Calculated properties

With PET-OMAD-S (machine-learned potential), we obtain for Ca2LuWO6 (C2/m) a unit cell volume of 254.9 Å³, a number of atoms in the cell of 20 and a volume per atom of 12.74 Å³.

Calculations on TaNb2N3 (P-6m2) with revTPSS yield a unit cell volume of 65.76 Å³ and a number of atoms in the cell of 6.

Calculations on YScAl$_{2}$N$_{4}$ (Pmm2) with PET-OMat-S+D3(BJ) (machine-learned potential) yield a unit cell volume (Z = 1) of 85.14 Å³.

With EAM (force field), we obtain for Fe3Co3Pd2 (Fmmm) a conventional cell volume of 397.1 Å³ and a number of atoms in the cell of 32.

With DFT-PBE, we obtain for CoCu4In (Cmc21) a cell volume of 325.4 Å³ and a number of formula units Z of 4.

With DFT-PBE, we obtain for InAl3P4 (P-43m) a unit-cell volume of 177.0 Å³, a number of formula units Z of 1 and a volume per atom of 22.13 Å³.

Calculations on C15 TaV$_{2}$ (Fd-3m) with RPBE yield a unit cell volume of 370.2 Å³, a number of formula units Z of 8 and a volume per atom of 15.42 Å³.

With DFT-r2SCAN, we obtain for RhPt3Sb4 (P2/m) a unit cell volume of 163.2 Å³ and a number of formula units Z of 1.

With DFT-PBEsol, we obtain for Li$_{3}$BaCd$_{2}$ (P6/mmm) a unit-cell volume of 149.1 Å³ and a number of atoms in the cell of 6.

With HSE06+D3, we obtain for Rb$_{2}$(NO$_{2}$)Cl (Pmc2$_{1}$) a volume of the conventional unit cell of 256.2 Å³ and a number of atoms in the cell of 12.

Calculations on Cu2HgSiS3Se (Cm) with TM yield a volume of the unit cell of 314.5 Å³, a number of formula units Z of 2 and a volume per atom of 19.66 Å³.

Calculations on CsNaMg$_{2}$P$_{2}$ (P4mm) with BEEF-vdW yield a unit cell volume (6 atoms) of 166.3 Å³.